First-principles data

Crystal & Space group & System & Theory & Result \\
\hline
MoAlB MAB phase & Cmcm & electrons & HSE06+SOC & S (300 K, doping 1e+18 cm⁻³) -11 μV/K; S (300 K, doping 1e+19 cm⁻³) -11 μV/K; S (300 K, doping 1e+20 cm⁻³) -11 μV/K; S (300 K, doping 1e+21 cm⁻³) -5 μV/K \\
Cr2 S2 Se1 & Immm, #71 & - & r2SCAN+SOC & MAE density 0.31 MJ/m³; magnetocrystalline energy 0.093 meV per magnetic atom \\